Calculations on a (213̄4)-oriented MoLa₃O₆ surface (space group R3̄) with r2SCAN+U yield an anion-site hydrogen adsorption energy ΔE_ads of -0.03 eV.